Calculations on ordered BaAl1.5In0.5O4 [P3] with DFT-r2SCAN yield a heat of formation of -2.97 eV atom⁻¹.

Calculations on Hf2TiNi2Pd2As4 [Pm] with DFT-r2SCAN yield a minimum Ni–As interatomic distance of 2.37 Å, a minimum Pd–As interatomic distance of 2.44 Å, a minimum Hf–As interatomic distance of 2.59 Å and a minimum Ti–As interatomic distance of 2.64 Å.

With r2SCAN+rVV10, we obtain for amorphous Sb36Ge28S19Te17 (remark: a learned potential made the glass; its conductivities tend to be high) a Cahill-Pohl minimum thermal conductivity at 300 K of 0.34 W/m·K, a glass-limit thermal conductivity from Cahill's formula for T ≫ Θ_D of 0.34 W/m·K, a longitudinal speed of sound of 2.79 km s⁻¹ and a transverse sound speed c_T of 1.53 km s⁻¹.

With DD-RSH-CAM, we obtain for N vacancy in SrMg3TiN4 [I41/a] (site 16f at 0.08 0.08 0.69) a (-1/0) charge transition level above the VBM of 3.43 eV and a (-1/0) charge transition level below the CBM of 0.64 eV.